Calculated properties

* monoclinic BiO3Sc (Cc, monoclinic), P = 2.5 GPa: HSE06 hybrid DFT calculated band gap 3.7 eV